DFT results

Q: What does DFT-r2SCAN give for TiAs2O7 (P21/c)?
A: The constant-volume heat capacity at 50 K is 26 J/(mol K), the constant-volume heat capacity at 100 K is 72 J/(mol K), the constant-volume heat capacity at 200 K is 138 J/(mol K), the constant-volume heat capacity at 298 K is 176 J/(mol K), the constant-volume heat capacity at 600 K is 223 J/(mol K) and the constant-volume heat capacity at 1000 K is 239 J/(mol K).

Q: What does DFT-r2SCAN give for Sc6P2TeSe3 (C2/m)?
A: The formation energy relative to the convex hull is 39 meV atom⁻¹, the atomisation energy per atom is 5.14 eV/atom, the total density of states (TDOS) at E_F is 0.35 per eV per atom, the unenhanced Sommerfeld coefficient γ is 9.8 mJ/(mol K²), the theoretical density is 4.64 g/cc and the ΔE_f with SOC is -1.736 eV/atom.

Task: estimate the DFT-r2SCAN result for BaSrZn2O2Te2 (P3m1).
Answer: vibrational entropy at 50 K 40.8 J/(mol K), vibrational entropy at 100 K 111.2 J/(mol K), vibrational entropy at 200 K 215.2 J/(mol K), vibrational entropy at 298 K 286.4 J/(mol K), vibrational entropy at 600 K 419.2 J/(mol K) and vibrational entropy at 1000 K 520.0 J/(mol K)

Q: What does DFT-r2SCAN give for sodium zinc orthosilicate (Na2ZnSiO4) (Pna21)?
A: The vibrational entropy at 50 K is 12.0 J/(mol K), the vibrational entropy at 100 K is 44.0 J/(mol K), the vibrational entropy at 200 K is 109.6 J/(mol K), the vibrational entropy at 298 K is 163.2 J/(mol K), the vibrational entropy at 600 K is 279.2 J/(mol K) and the vibrational entropy at 1000 K is 375.2 J/(mol K).

Task: estimate the DFT-r2SCAN result for CuPdAsSe2 (Cmc21).
Answer: formation energy relative to the convex hull 0.0 meV atom⁻¹, atomisation energy per atom 3.50 eV/atom, total density of states (TDOS) at E_F 0.35 per eV per atom, unenhanced Sommerfeld coefficient γ 4.15 mJ/(mol K²) and theoretical density 6.81 g/cc

Task: estimate the DFT-r2SCAN result for BaPdSn2Si (I4mm).
Answer: formation energy relative to the convex hull 45 meV atom⁻¹, atomisation energy per atom 4.05 eV/atom, total density of states (TDOS) at E_F 0.32 per eV per atom, unenhanced Sommerfeld coefficient γ 3.75 mJ/(mol K²), theoretical density 6.89 g/cc and ΔE_f with SOC -0.588 eV/atom

Q: What does DFT-r2SCAN give for SrIr6SiSb3 (P-6m2)?
A: The formation energy relative to the convex hull is 102 meV atom⁻¹, the atomisation energy per atom is 5.55 eV/atom, the total density of states (TDOS) at E_F is 0.34 per eV per atom, the unenhanced Sommerfeld coefficient γ is 8.8 mJ/(mol K²), the theoretical density is 14 g/cc and the ΔE_f with SOC is -0.353 eV/atom.

Q: What does PBEsol+DMFT give for Mn4GaGe3 (R3)?
A: The electronic specific heat coefficient is 84.16 mJ/(mol K²).

Task: estimate the DFT-r2SCAN result for cesium hexafluorostannate(IV) (Cs2SnF6) (P-3m1).
Answer: constant-volume heat capacity at 50 K 80.1 J/(mol K), constant-volume heat capacity at 100 K 128.7 J/(mol K), constant-volume heat capacity at 200 K 176.4 J/(mol K), constant-volume heat capacity at 298 K 197.1 J/(mol K), constant-volume heat capacity at 600 K 216.9 J/(mol K) and constant-volume heat capacity at 1000 K 221.4 J/(mol K)

Q: What does r2SCAN, harmonic, at constant volume give for Mn2ZnN (Cmcm)?
A: The harmonic vibrational heat capacity at 298 K calculated with r2SCAN is 85.6 J/(mol K).

Q: What does DFT-r2SCAN give for Co3Al9Si (P63/mmc)?
A: The formation energy relative to the convex hull is 8 meV atom⁻¹, the atomisation energy per atom is 4.27 eV/atom, the total density of states (TDOS) at E_F is 0.24 per eV per atom, the unenhanced Sommerfeld coefficient γ is 7.3 mJ/(mol K²) and the theoretical density is 4.25 g/cc.

Q: What does DFT-r2SCAN give for Pt3In7 (Im-3m)?
A: The formation energy relative to the convex hull is 11 meV atom⁻¹, the atomisation energy per atom is 3.92 eV/atom, the total density of states (TDOS) at E_F is 0.19 per eV per atom, the unenhanced Sommerfeld coefficient γ is 4.5 mJ/(mol K²), the theoretical density is 10.74 g/cc and the ΔE_f with SOC is -0.517 eV/atom.

Task: estimate the PBEsol+DMFT result for Ta2MnFe (Fm-3m).
Answer: electronic specific heat coefficient 20.628 mJ/(mol K²)

Q: What does DFT-r2SCAN give for Re3P4 (C2/m)?
A: The vibrational entropy at 50 K is 8.4 J/(mol K), the vibrational entropy at 100 K is 39.2 J/(mol K), the vibrational entropy at 200 K is 109.9 J/(mol K), the vibrational entropy at 298 K is 165.9 J/(mol K), the vibrational entropy at 600 K is 279.3 J/(mol K) and the vibrational entropy at 1000 K is 366.1 J/(mol K).

Task: estimate the DFT-r2SCAN result for Ce2PaO6 (Immm).
Answer: formation energy relative to the convex hull 0.0 meV atom⁻¹, atomisation energy per atom 7.40 eV/atom, total density of states (TDOS) at E_F 0.52 per eV per atom, unenhanced Sommerfeld coefficient γ 11.07 mJ/(mol K²), theoretical density 8.23 g/cc and ΔE_f with SOC -3.925 eV/atom

Task: estimate the DFT-r2SCAN result for In5P2As2Sb (I-4m2).
Answer: lowest zone-centre optic mode frequency (negative when imaginary) 37.73 cm⁻¹, α_V/3 (300 K) 4.465 ppm/°C, Grüneisen parameter at room temperature 0.575, C_p at room temperature 234.7 J/(mol K) and entropy (298.15 K) 376.1 J/(mol K)

Task: estimate the DFT-r2SCAN result for Pt5Au3 (Pmmm).
Answer: formation energy relative to the convex hull 61 meV atom⁻¹, atomisation energy per atom 4.77 eV/atom, total density of states (TDOS) at E_F 0.97 per eV per atom, unenhanced Sommerfeld coefficient γ 18.32 mJ/(mol K²), theoretical density 20.23 g/cc and ΔE_f with SOC 0.048 eV/atom

Q: What does DFT-r2SCAN give for ordered ScMg0.8Zn0.2 (P4/mmm)?
A: The formation energy relative to the convex hull is 9 meV atom⁻¹, the atomisation energy per atom is 2.95 eV/atom, the total density of states (TDOS) at E_F is 0.90 per eV per atom, the unenhanced Sommerfeld coefficient γ is 4.26 mJ/(mol K²) and the theoretical density is 2.89 g/cc.

Q: What does PET-MAD, harmonic, on a structure that the potential relaxed and DFT didn't give for KAlBi (C2/m)?
A: The ω_upper/ω_lower of the lowest phonon gap (MLIP, 1 if none) is 1.15, the zero-point energy from a machine-learned potential is 24.7 meV atom⁻¹ and the MLIP vibrational entropy S_vib at 298 K is 125.7 J/(mol K).

Q: What does DFT-r2SCAN give for Y2Mo4O15 (P21/c)?
A: The vibrational entropy at 50 K is 44 J/(mol K), the vibrational entropy at 100 K is 136 J/(mol K), the vibrational entropy at 200 K is 317 J/(mol K), the vibrational entropy at 298 K is 460 J/(mol K), the vibrational entropy at 600 K is 764 J/(mol K) and the vibrational entropy at 1000 K is 1014 J/(mol K).

Q: What does r2SCAN+rVV10 give for mitrofanovite Pt3Te4 (R-3m)?
A: The formation energy relative to the convex hull is 0.0 meV atom⁻¹, the atomisation energy per atom is 4.46 eV/atom, the total density of states (TDOS) at E_F is 0.29 per eV per atom, the unenhanced Sommerfeld coefficient γ is 4.76 mJ/(mol K²), the theoretical density is 10.97 g/cc and the ΔE_f with SOC is -0.380 eV/atom.

Q: What does PBEsol+DMFT give for cobalt monoboride (CoB) (P63/mmc)?
A: The electronic specific heat coefficient is 1.162 mJ/(mol K²).
Experimentally, CoB (Pnma) has a Sommerfeld coefficient of 0.66 mJ/(mol K²).

Q: What does DFT-PBEsol give for V2MoP3 (R32)?
A: The α_V/3 (300 K) is 5.898 ppm/°C, the Grüneisen parameter at room temperature is 1.338, the C_p at room temperature is 127.14 J/(mol K) and the entropy (298.15 K) is 115.08 J/(mol K).

Q: What does PBEsol+DMFT give for ZrTiAu2In4 (Cmmm)?
A: The electronic specific heat coefficient is 9.472 mJ/(mol K²).

Q: What does PBEsol+DMFT give for Sr2RuCoSi2 (P-4m2)?
A: The electronic specific heat coefficient is 13.524 mJ/(mol K²).

Q: What does DFT-r2SCAN give for TiPt2Zn3 (C2/m)?
A: The formation energy relative to the convex hull is 36 meV atom⁻¹, the atomisation energy per atom is 4.03 eV/atom, the total density of states (TDOS) at E_F is 0.29 per eV per atom, the unenhanced Sommerfeld coefficient γ is 4.08 mJ/(mol K²), the theoretical density is 12.12 g/cc and the ΔE_f with SOC is -0.611 eV/atom.

Task: estimate the DFT-r2SCAN result for Zr2NiSb2 (P63/mmc).
Answer: formation energy relative to the convex hull 78 meV atom⁻¹, atomisation energy per atom 4.92 eV/atom, total density of states (TDOS) at E_F 0.22 per eV per atom, unenhanced Sommerfeld coefficient γ 2.60 mJ/(mol K²), theoretical density 7.76 g/cc and ΔE_f with SOC -0.695 eV/atom

Q: What does DFT-r2SCAN give for Co2Ni3Cu (P-3m1)?
A: The formation energy relative to the convex hull is 70 meV atom⁻¹, the atomisation energy per atom is 4.50 eV/atom, the total density of states (TDOS) at E_F is 0.85 per eV per atom, the unenhanced Sommerfeld coefficient γ is 11.94 mJ/(mol K²) and the theoretical density is 9.20 g/cc.

Task: estimate the DFT-r2SCAN result for Mg3RuPd2Ga3 (P-62m).
Answer: formation energy relative to the convex hull 60 meV atom⁻¹, atomisation energy per atom 3.62 eV/atom, total density of states (TDOS) at E_F 0.32 per eV per atom, unenhanced Sommerfeld coefficient γ 6.75 mJ/(mol K²) and theoretical density 6.84 g/cc

Task: estimate the PBEsol+DMFT result for Ti4IrCo (P4/mmm) ([100], [001] shear strain component = +2.4%).
Answer: electronic specific heat coefficient 10.560 mJ/(mol K²)

Task: estimate the PET-MAD, harmonic, at constant volume, on a structure that the potential relaxed and DFT didn't result for CrHfO5 (C2221).
Answer: harmonic heat capacity at 298 K by a learned potential 126.0 J/(mol K)

Q: What does r2SCAN+rVV10 give for amorphous Si0.56B0.32Mg0.12O1.72 (remark: a learned potential made the glass)?
A: The vibrational entropy at room temperature is 1.70 k_B per atom and the zero-point vibrational energy is 109 meV atom⁻¹.